DFT results

optB86b-vdW predicts that calcium lead telluride (CaPbTe2) in P4/mmm has a net moment per formula unit of 0.00 μB. vdW-DF3-opt2 gives cubic CoSe2 in Pa-3 a net moment per formula unit of 0.08 μB. r2SCAN gives Pr2Pt6Ga intermetallic in C2/m (remark: 4f moments left out) a net moment per formula unit of 0.00 μB. r2SCAN predicts that GdGaAl3 intermetallic in Fmm2 (remark: another spin order may be lower) has a net moment per formula unit of 7.28 μB. PBEsol predicts that MnRhNiSn intermetallic in F-43m has a net moment per formula unit of 4.23 μB. LDA (VWN) predicts that chromium rhodium sulfide (CrRh2S4) in Fd-3m has a net moment per formula unit of 0.00 μB. r2SCAN+U+rVV10 predicts that NiMn(OH)6 in P1 has a net moment per formula unit of 0.00 μB. r2SCAN gives CoAl2SeO8 in Cmmm (remark: another spin order may be lower) a net moment per formula unit of 1.00 μB. r2SCAN predicts that Eu2BN2Cl in R-3m has a net moment per formula unit of 14.00 μB. PBE gives europium gold antimonide (EuAuSb) in P6_3/mmc a net moment per formula unit of 7.0 μB. r2SCAN gives FePt3 intermetallic in I4/mmm a net moment per formula unit of 4.30 μB. PBE gives Mn3Ga intermetallic in Pm-3n (remark: not the ground state; doubtful) a net moment per formula unit of 1.07 μB.